SnPbTe₂ in P4/mmm by rVV10+SOC => energy of mixing from PbTe and SnTe in the Fm-3m structure 0.850 meV/atom